First-principles data

Crystal, Space group, System, Functional, Remark, Result
AlAs (aluminum arsenide), -, Be-Si pair (Be_Al–Si_Al), DFT-HSE06, -, μ_spin(q = 0) 0 Bohr magnetons
AlGeTe3, No. 162, "2D slab, 1-layer", HSE06+D3, -, energy of cleavage 0.20 J m⁻²
YW4B, No. 63, -, DFT-r2SCAN, -, volume per atom 16.5 Å^3/atom
Zr2IrP, No. 11, -, DFT-r2SCAN, -, minimum interatomic distance 2.509 Å
Rb3Co2PaO6, No. 12, -, r²SCAN+U, -, DOS effective mass m_d* of the conduction band 6.8 m0; conduction-band effective DOS at 300 K 4.5e+20 cm^-3; CB1–CB2 separation within the CBM spin channel 0.01 eV; energy offset to the CBM of the other spin channel 0.07 eV; effective mass (holes) 3.6 m0; hole DOS mass m_dh 3.4 m0
NiPd8Ag2, No. 12, -, DFT-r2SCAN, -, nickel electric field gradient (V_zz) 2.20 ×10²¹ V/m²; Ni quadrupolar asymmetry parameter η_Q 0.99; magnitude of C_Q(Ni) 8.61 MHz; highest-frequency Ni NQR line 4.96 MHz; silver electric field gradient (V_zz) -0.89 ×10²¹ V/m²; Ag quadrupolar asymmetry parameter η_Q 0.13
Os3Ge7, No. 229, (111) surface plane, DFT-r2SCAN, perhaps lowered by a distortion, surface energy per unit area 1.21 J m⁻²
Mg2NbIr2, No. 65, -, DFT-r2SCAN, -, DOS at the Fermi level (SOC included) 0.53 per eV per atom; atomization energy per atom with SOC 4.94 eV atom⁻¹
ordered Ge0.25Si0.75, No. 10, -, DFT-HSE06, -, lowest zone-centre optic mode frequency (negative when imaginary) 84.36 cm⁻¹
Na3Li(SO4)2·6H2O, No. 161, -, vdW-DF2, -, orientation-averaged shear modulus G 15.8 GPa; orientation-averaged Young's modulus 40.8 GPa; polycrystalline Poisson's ratio ν 0.292; elastic constant C11 55.5 GPa; elastic constant C12 22.3 GPa; elastic constant C13 20.2 GPa
zirconium nitride/hafnium oxide stack, -, -, DFT-r2SCAN, a learned potential made the glass; this method failed a lab check: effective work function on HfO₂, effective work function (EWF) 3.44 eV
TaNbMoRh, No. 99, -, DFT-r2SCAN, -, bulk modulus 237 GPa
LaPO3, No. 160, -, DFT-PBEsol, doubtful, conduction-band effective mass 1.95 m0
Sc3Mn2RuGe3, No. 38, -, DFT-r2SCAN, -, number of 3d electrons per scandium atom in filled states 1.9; Sc 3d-band center vs. E_F (occupied states) -2.11 eV; number of 3d electrons per manganese atom in filled states 5.6; Mn 3d-band center vs. E_F (occupied states) -3.21 eV; number of 4d electrons per ruthenium atom in filled states 7.5; Ru 4d-band center vs. E_F (occupied states) -2.26 eV
Tl2ZnSiTe4, No. 121, "(100) surface plane, 12.5-Å-thick slab", DFT-HSE06, -, surface energy per unit area 0.13 J m⁻²
La7SbBr12, No. 148, -, r²SCAN+rVV10, -, antimony electric field gradient (V_zz) 1.11 ×10²¹ V/m²; Sb quadrupolar asymmetry parameter η_Q 0.00; magnitude of C_Q(Sb) 14.6 MHz; highest-frequency Sb NQR line 4.38 MHz